Calculated properties

BiGa3O6 (Pbca) by r²SCAN+rVV10 → conventional cell volume (80 atoms) 950.4 Å³
CaSiO3 (P212121) by rigid-ion Morse (force field) (remark: doubtful: it relaxed to a cell whose proportions differ from the given one's by over 8%) → unit cell volume (Z = 4) 267.5 Å³, volume per atom 13.38 Å³